First-principles data

BaBiBS₄ (C2/m, #12), point defect V_{B}; r²SCAN with HSE06 band edges; transition level above valence band (+3/+2) 1.03 eV; transition level below conduction band (+3/+2) 1.75 eV; transition level above valence band (+2/+1) 1.04 eV; transition level below conduction band (+2/+1) 1.75 eV; transition level above valence band (+1/-1) 1.65 eV; transition level below conduction band (+1/-1) 1.14 eV
Ca₂LaNbO₆ (R3, #146), point defect Hᵢ; r²SCAN with HSE06 band edges; transition level above valence band (+1/-1) 3.85 eV; transition level below conduction band (+1/-1) 1.47 eV
wurtzite aluminum nitride (P6₃mc, #186), S_{N}–Mg_{Al} center; HSE06 hybrid DFT (remark: at or just beyond a band edge in HSE06); transition level above valence band (0/-1) 5.71 eV; transition level below conduction band (0/-1) -0.11 eV
Ag₂Al₂Te₃S (C2, #5), point defect N_{S}; r²SCAN+rVV10 with HSE06 band edges; transition level above valence band (0/-1) 0.07 eV; transition level below conduction band (0/-1) 2.09 eV
AuAlTe₂ (Ibam, #72), point defect Mg_{Al}; r²SCAN+rVV10 with HSE06 band edges; transition level above valence band (0/-1) 0.05 eV; transition level below conduction band (0/-1) 1.35 eV
Y₃BiSe₆ (P2₁/m, #11), point defect V_{Se}, Wyckoff position 2e at (0.38, 0.25, 0.53); HSE06 hybrid DFT (remark: further charges may be stable); transition level above valence band (+2/0) 1.15 eV; transition level below conduction band (+2/0) 1.00 eV
SrSiN₂ (P2₁/c, #14), point defect V_{N}, Wyckoff position 4e at (0.29, 0.09, 0.92); r²SCAN with HSE06 band edges; transition level above valence band (0/-1) 3.20 eV; transition level below conduction band (0/-1) 0.87 eV
calcite-type magnesium carbonate, point defect Liᵢ; HSE06 hybrid DFT (remark: further charges may be stable); transition level above valence band (+1/0) 5.15 eV; transition level below conduction band (+1/0) 2.02 eV
rhenium triiodide (P2₁/m, #11), point defect Hᵢ; HSE06 hybrid DFT; transition level above valence band (+1/0) 0.46 eV; transition level below conduction band (+1/0) 0.87 eV; transition level above valence band (0/-1) 1.10 eV; transition level below conduction band (0/-1) 0.23 eV
β-lithium orthotantalate (C2/c, #15), point defect Ta_{Li}, Wyckoff site 8f, x = 0.04, y = 0.1, z = 0.13; DD-RSH-CAM (remark: further charges may be stable); transition level above valence band (+4/+2) 5.05 eV; transition level below conduction band (+4/+2) 2.90 eV; transition level above valence band (+2/+1) 5.44 eV; transition level below conduction band (+2/+1) 2.51 eV; transition level above valence band (+1/0) 5.91 eV; transition level below conduction band (+1/0) 2.04 eV
BiSiSe₃ (R-3, #148), point defect I_{Se}; r²SCAN+rVV10 with HSE06 band edges (remark: further charges may be stable); transition level above valence band (+1/-1) 0.96 eV; transition level below conduction band (+1/-1) 0.34 eV
ilmenite-type zinc metagermanate, point defect Sb_{Ge}; DD-RSH-CAM (remark: further charges may be stable); transition level above valence band (+1/0) 5.82 eV; transition level below conduction band (+1/0) 0.02 eV